First-principles data

Ni2SbAs3 (Pm) by r2SCAN => real permittivity ε′ at 633 nm 8.9, imaginary part of the relative permittivity at 633 nm 34
SrMgLa₂ (Fm3̄m) by optB88-vdW (remark: without LO-TO splitting) => highest-frequency Γ mode without LO–TO splitting 158 1/cm
CaFeNiAs₂ (I4̄m2), (100) slab, 6.0 Å thick film by HSEsol (remark: not the ground state) => DOS within ~0.2 eV of EF 0.298 states/eV per atom, spin polarisation of the electronic states near the Fermi level 30.61 %, maximum site-projected spin moment 3.162 Bohr magnetons
Ag₃MnS₄ (I4̄2m) by r2SCAN => Ag phonon band center 71 1/cm, Mn phonon band center 232 1/cm, S phonon band center 220 1/cm
K2RhBr2Cl4 (I4/mmm) by r²SCAN+rVV10 => unscreened plasma energy of the conduction electrons 1.46 eV, lowest bare plasma energy over all polarisations 1.32 eV, lowest plasmon energy ħω_pl 0.76 eV, transparency window width above the plasmon energy 1.60 eV, solar-weighted absorptance of an optically thick sample 85 %, visible light transmission (VLT) through a 10 nm film 89 %
perovskite RbPdF₃ by r2SCAN => splitting between the top valence band and the next same-spin band 0.00 eV
Ca2ScPt7P3 (I-4m2), neutral Sc interstitial, 26-atom cell, from the pure elements by BEEF-vdW (remark: doubtful: it includes the strain energy of another functional's geometry) => defect formation enthalpy ΔHf 0.51 eV
cubic TiN (100)/rhombohedral AgInO₂ (011̄2) interface by r²SCAN+rVV10 => shortest film–substrate distance 1.85 Å, interfacial dipole -1.59 eV
CuAlGeSe4 (I-4) by r2SCAN => largest electro-optic tensor element rij 3.92 pm/V, maximum n³r 93.6 pm/V, largest electro-optic n³r normalised to the permittivity along the field 8.91 pm/V
Ag2CdGeS2Se2 (Fmm2) by mBEEF => calculated energy gap 0.69 eV
Zr solute in Cu at 450 K by r2SCAN => free energy of solute segregation to grain boundaries -1.07 eV, segregation energy at the most favorable site -1.22 eV, solute misfit volume 11.8 Å3
HgHfSe₂ (R3m) by r²SCAN+rVV10 => splitting of the top two valence bands 1.92 eV
CsEu(SeO₄)₂ (R3̄) by r2SCAN => onset of opposite-spin states below the top of the valence band 0.23 eV, spin splitting between the conduction band edges 3.84 eV
Ca₂AgAl₃ (P6₃/mmc) by r2SCAN => volume 21.0 A^3/atom
Ta₃Mo₂Fe (P4/mmm) by PET-OMat-S (machine-learned potential) => bulk elastic modulus 216 GPa
amorphous Si89La11 oxynitride with 21% N by r²SCAN+rVV10 (remark: a learned potential made the glass) => mean Born effective charge of lanthanum 3.84 e, mean Born effective charge of nitrogen -2.11 e, mean Born effective charge of oxygen -1.80 e, mean Born effective charge of silicon 3.22 e
ordered Sr₀.₅Ca₀.₅SbN (Pm) by GAM => volume 23.8 A^3/atom
ordered PtS₀.₂Se₀.₈Te (P3m1) by rev-vdW-DF2 => DOS within ~0.4 eV of EF 0.385 states/eV per atom
Pr2InGe2 (P4/mbm) by r2SCAN => heat of formation -0.84 eV atom⁻¹
NaCuZrS₃ (Cmcm), vacant Na site by DD-RSH-CAM => transition level ε(−/0) measured from the VBM 0.00 eV, transition level ε(−/0) measured down from the CBM 1.74 eV
CsNaTlPO₄ (I4̄) by LDA (remark: doubtful: it includes the strain energy of another functional's geometry) => heat of formation -2.08 eV atom⁻¹
KBeN (Cmce) by DD-RSH-CAM => calculated lowest direct band-gap energy E_dir 3.499 eV
HfNbMn₃Ge (P6₃mc), (112̄0) slab by r2SCAN => surface energy per unit area 1.84 J/m²
MgCuSi₂P₄ (I4̄) by r2SCAN => mean atoms-in-molecules (AIM) charge on Mg 1.61 e, mean atoms-in-molecules (AIM) charge on Cu 0.35 e, mean atoms-in-molecules (AIM) charge on Si 2.07 e, mean atoms-in-molecules (AIM) charge on P -1.52 e